Simulation summary

| compound | symmetry | method | result |
|---|---|---|---|
| Pd2Ga2Al | P-3m1 | r2SCAN | mean atomic volume 16 Å³ per atom |
| XeF4(10-2) grown on LaScO3(001), lattice match 2 | - | r2SCAN+rVV10 with HSE06 band edges | valence band lineup (XeF4 measured from LaScO3) -0.687 eV; conduction band lineup (XeF4 measured from LaScO3) -1.88 eV |